Simulation summary

compound	symmetry	functional	unit cell volume [Å³]	number of atoms in the cell
Os₂Ca₂Si₂C	C2/m	SCAN+rVV10	239.8	14